Computed values

DFT-r2SCAN predicts that AuCu2La (space group Cmcm) has a field gradient Vzz (La) of 5.34 ×10²¹ V/m², a field gradient's asymmetry (La) of 0.23, a quadrupole coupling size (La) of 26.6 MHz, a highest NQR line (La) of 5.67 MHz, a field gradient Vzz (Cu) of -2.09 ×10²¹ V/m² and a field gradient's asymmetry (Cu) of 0.24.
DFT-r2SCAN predicts that Cu2Co3Ho (space group P6/mmm) has a shear modulus of 58.2 GPa, a Young's modulus of 152 GPa, a Poisson ratio of 0.31, a density of 9.33 g/cm³, a hydrostatic bulk modulus of 131 GPa and a universal anisotropy index of 0.10.
DFT-r2SCAN gives In3Ru2NiSc3 (space group P-62m) an interband ε2 (3 eV) of 15 and an interband ε2 (5 eV) of 7.3.
DFT-HSE06 gives Ni5AgSe (space group P4/mmm) a density of states within about 0.2 eV of the Fermi level of 0.495 states/eV per atom.